Within r2SCAN meta-GGA, orthorhombic KLiPaS₃ (Cmcm) is found to have a Li–S nearest-neighbor distance of 2.38 angstrom, a Pa–S nearest-neighbor distance of 2.75 angstrom and a K–S nearest-neighbor distance of 3.25 angstrom.